Calculated properties

Formula  Symmetry  Case  measured  Functional  Remark  Result
Mg2YSbO6  R3  +2.4% shear strain between [0001] and [1-100]  -  HSE06+BSE  -  binding energy E_bind of the lowest momentum-direct exciton 0.736 eV; optical gap (lowest bright exciton) 4.986 eV; index of refraction n at a wavelength of 589 nm accounting for electron-hole attraction 1.962
ceria (CeO2)  -  +1.6% uniaxial strain along [110]  unstrained CeO2 (Fm-3m): refractive index 2.18 (at 550 nm)  HSE06+BSE  doubtful  binding energy E_bind of the lowest momentum-direct exciton 0.411 eV; optical gap (lowest bright exciton) 3.213 eV; index of refraction n at a wavelength of 589 nm accounting for electron-hole attraction 2.733
magnesium hafnium nitride (MgHfN2)  P3m1  -1.5% biaxial strain in the (11-20) plane, other dimensions held  -  HSE06+BSE  -  binding energy E_bind of the lowest momentum-direct exciton 0.454 eV; optical gap (lowest bright exciton) 3.920 eV; index of refraction n at a wavelength of 589 nm accounting for electron-hole attraction 2.731
C3H9ClSi  P21/m  -  -  HSE06+BSE  -  binding energy E_bind of the lowest momentum-direct exciton 1.606 eV; optical gap (lowest bright exciton) 5.642 eV; index of refraction n at a wavelength of 589 nm accounting for electron-hole attraction 1.696
lithium copper oxide (Li5CuO4)  C2/m  -1.5% biaxial strain in the (100) plane  -  HSE06+BSE  -  binding energy E_bind of the lowest momentum-direct exciton 2.185 eV
InAsF6  R-3  -  -  HSE06+BSE  -  binding energy E_bind of the lowest momentum-direct exciton 1.487 eV; optical gap (lowest bright exciton) 3.893 eV; index of refraction n at a wavelength of 589 nm accounting for electron-hole attraction 1.793
BaMg2O3  Immm  -0.8% biaxial strain in the (100) plane  -  HSE06+BSE  -  binding energy E_bind of the lowest momentum-direct exciton 0.514 eV; index of refraction n at a wavelength of 589 nm accounting for electron-hole attraction 2.017
BSe  Fmm2  2D slab, 1 layer  -  G0W0+BSE  -  binding energy E_bind of the lowest momentum-direct exciton 0.833 eV
B2S2O9  C2  at 6 GPa  -  HSE06+BSE  -  binding energy E_bind of the lowest momentum-direct exciton 2.220 eV; optical gap (lowest bright exciton) 7.797 eV; index of refraction n at a wavelength of 589 nm accounting for electron-hole attraction 1.706
CH3N3O2S  P-1  +3% uniaxial strain along [001], other dimensions held  -  HSE06+BSE  -  binding energy E_bind of the lowest momentum-direct exciton 4.054 eV; optical gap (lowest bright exciton) 4.295 eV
PNCl2  Cmc21  -  PNCl2 (Pnma): refractive index 1.631 (single crystal, at 589 nm, greatest principal value, 298 K)  evGW+BSE  -  binding energy E_bind of the lowest momentum-direct exciton 2.132 eV; optical gap (lowest bright exciton) 6.698 eV; index of refraction n at a wavelength of 589 nm accounting for electron-hole attraction 1.673
alpha-CF4  C2/c  -  -  HSE06+BSE  -  binding energy E_bind of the lowest momentum-direct exciton 3.543 eV; optical gap (lowest bright exciton) 9.520 eV; index of refraction n at a wavelength of 589 nm accounting for electron-hole attraction 1.326
C4Cl6  C2/m  at 6 GPa  -  HSE06+BSE  -  binding energy E_bind of the lowest momentum-direct exciton 1.058 eV; index of refraction n at a wavelength of 589 nm accounting for electron-hole attraction 2.019
BClBrI  P21/m  -  -  HSE06+BSE  -  binding energy E_bind of the lowest momentum-direct exciton 2.718 eV; optical gap (lowest bright exciton) 2.953 eV
sodium yttrium oxide (NaYO2)  P63/mmc  at 10 GPa  -  HSE06+BSE  -  binding energy E_bind of the lowest momentum-direct exciton 0.716 eV; index of refraction n at a wavelength of 589 nm accounting for electron-hole attraction 2.012
potassium aluminum telluride (KAlTe2)  C2  -  -  HSE06+BSE  -  binding energy E_bind of the lowest momentum-direct exciton 0.829 eV
strontium oxide (SrO2)  Pnma  +1.6% biaxial strain in the (001) plane, other dimensions held  -  HSE06+BSE  -  binding energy E_bind of the lowest momentum-direct exciton 2.582 eV
barium manganese zinc fluoride (BaMnZnF6)  P312  -  -  HSE06+BSE  -  binding energy E_bind of the lowest momentum-direct exciton 1.702 eV; index of refraction n at a wavelength of 589 nm accounting for electron-hole attraction 1.476
sodium tantalum bismuth oxide (Na2TaBiO6)  R3  -1.6% biaxial strain in the (0001) plane  -  HSE06+BSE  -  binding energy E_bind of the lowest momentum-direct exciton 0.403 eV; index of refraction n at a wavelength of 589 nm accounting for electron-hole attraction 2.430
CO2  Cmce  -  CO2 (cubic): refractive index 1.4 (at 589 nm, solid CO2)  G0W0+BSE  -  binding energy E_bind of the lowest momentum-direct exciton 4.803 eV; index of refraction n at a wavelength of 589 nm accounting for electron-hole attraction 1.477
H6SeSBr2  R3m  +1% biaxial strain in the (0001) plane, other dimensions held  -  HSE06+BSE  -  binding energy E_bind of the lowest momentum-direct exciton 0.778 eV; optical gap (lowest bright exciton) 4.807 eV; index of refraction n at a wavelength of 589 nm accounting for electron-hole attraction 2.236
NaBa4Ta3O12  Im-3m  +4.5% shear strain between [110] and [001]  -  HSE06+BSE  -  binding energy E_bind of the lowest momentum-direct exciton 0.623 eV; optical gap (lowest bright exciton) 4.030 eV; index of refraction n at a wavelength of 589 nm accounting for electron-hole attraction 2.214
strontium scandium niobium oxide (Sr2ScNbO6)  I4/m  on the lattice of Sr2FeNbO6  -  G0W0+BSE  -  binding energy E_bind of the lowest momentum-direct exciton 0.757 eV; index of refraction n at a wavelength of 589 nm accounting for electron-hole attraction 2.150
Rb2AgLuF6  Fm-3m  -  -  HSE06+BSE  doubtful  binding energy E_bind of the lowest momentum-direct exciton 2.665 eV